At the r2SCAN+rVV10 level, I4/mcm Fe2B(001) on R-3m BaSiF6(10-10) (remark: this method failed a lab check: work of separation) shows a work of separation per unit area of 0.25 J/m^2.